At the r2SCAN meta-GGA level, AuHoNi$_4$ (space group F$\bar{4}$3m) shows a site moments without 4f moments (Ho) of -0.06 μB and a site moments without 4f moments (Ni) of 0.41 μB.